- P4_12_12 SiO2 (101) on a P-3m1 Ba5Ta4O15 (0001) substrate: r²SCAN+rVV10 work of separation 0.391 J/m², shortest distance across 2.51 Å, interface dipole 2.08 eV
- CoAl (110) on a ruthenium diboride-structured OsB2 (110) substrate: r²SCAN+rVV10 work of separation 4.06 J/m², work of adhesion (at most twice the metal's surface energy) 4.06 J/m², contact angle 59 degrees, spacing 1.63 Å
- R-3m KLaO2 (0001) on a Fm-3m HfO2 (111) substrate: r²SCAN+rVV10 work of separation 0.273 J/m², shortest distance across 3.13 Å, interface dipole -1.28 eV
- Pm-3m BaZrO3(110) on Fm-3m Rb2SnCl6(110): r²SCAN+rVV10 work of separation 0.30 J/m², shortest distance across 2.79 Å, interface dipole 0.17 eV
- P4/nmm WO3(001) on I-4 ZnGa2S4(100): r²SCAN+rVV10 work of separation 0.164 J/m², shortest distance across 2.96 Å, interface dipole 0.268 eV
- Pnma PdGe(111) on I-42d AgAlSe2(110): r²SCAN+rVV10 (remark: this method failed a lab check: work of separation) work of separation 1.15 J/m²
- P6_3/mmc Tc (0001) on a R3m GeTe (11-20) substrate: r²SCAN+rVV10 (remark: this method failed a lab check: work of separation) work of separation 2.56 J/m²
- P6_322 BaAl2O4 (0001) on a P6_3/mmc WSe2 (0001) substrate: r²SCAN+rVV10 work of separation 0.426 J/m², shortest distance across 2.93 Å, interface dipole 0.447 eV
- Pm-3m K3OI (110) on an I-42d CuInSe2 (110) substrate, fit 2: r²SCAN+rVV10 work of separation 0.415 J/m², shortest distance across 3.19 Å, interface dipole -2.66 eV
- Pnma YAlO3 (001) on an Ia-3 Dy2O3 (110) substrate: r²SCAN+rVV10 work of separation 2.17 J/m², shortest distance across 2.16 Å, interface dipole 2.04 eV
- F-43m ZnSe(111)A on P63mc ZnS(0001)B, fit 2: r²SCAN+rVV10 work of separation 1.99 J/m², shortest distance across 2.32 Å, interface dipole -0.455 eV
- Im-3m Li (110) on a P6/mmm La10Si8O3 (10-10) substrate: r²SCAN+rVV10 work of separation 1.32 J/m², shortest distance across 2.63 Å, contact potential 0.279 eV
- P-4m2 Ga2AsP (001) [zincblende (100)] on a Cmc2_1 K2Se3 (010) substrate: r²SCAN+rVV10 work of separation 0.67 J/m², shortest distance across 2.29 Å, interface dipole -0.16 eV
- Cmc2_1 Zn2PN3 (100) on a P2_1/c TaON (100) substrate: r²SCAN+rVV10 work of separation 1.48 J/m², shortest distance across 1.90 Å, interface dipole -1.95 eV
- Pm-3m ScPd3 (110) on a Pmc2_1 AlGaN2 (100) [wurtzite (11-20)] substrate, fit 2: r²SCAN+rVV10 (remark: this method failed a lab check: work of separation) work of separation 2.37 J/m²
- Fm-3m Li2S (110) on an I-42d CuGaSe2 (103) substrate, fit 4: r²SCAN+rVV10 work of separation 0.516 J/m², shortest distance across 2.19 Å, interface dipole -1.17 eV
- F-43m InSb (110) on a R-3c InF3 (01-12) substrate: r²SCAN+rVV10 work of separation 0.746 J/m², shortest distance across 2.06 Å, interface dipole -1.01 eV
- P63/mmc BN(0001) on P63/mmc InGaO3(0001): r²SCAN+rVV10 work of separation 0.208 J/m², shortest distance across 2.80 Å, interface dipole 1.39 eV
- P21/m Ta2Se3(10-1) on Fm-3m CoSi2(111): r²SCAN+rVV10 work of separation 0.65 J/m², shortest distance across 2.42 Å, contact potential -0.63 eV
- Pnma Sb2S3(100) on F-43m AlAs(110): r²SCAN+rVV10 work of separation 0.40 J/m², shortest distance across 2.40 Å, interface dipole -0.86 eV
- P-6m2 NbN (10-11) on a Fm-3m PtSn2 (111) substrate: r²SCAN+rVV10 work of separation 2.63 J/m², shortest distance across 2.70 Å, contact potential -0.94 eV
- Pnma NdScO3(100) on I-42d CuInS2(110): r²SCAN+rVV10 work of separation 1.10 J/m², shortest distance across 2.16 Å, interface dipole -0.740 eV
- I4/mmm SrGa4 (112) on a P-4m2 CdZnTe2 (001) [zincblende (100)] substrate: r²SCAN+rVV10 (remark: this method failed a lab check: work of separation) work of separation 0.821 J/m²
- Fd-3m TiW (110) [bcc (110)] on a P2_12_12_1 Rb2S5 (001) substrate: r²SCAN+rVV10 (remark: this method failed a lab check: work of separation) work of separation 3.95 J/m²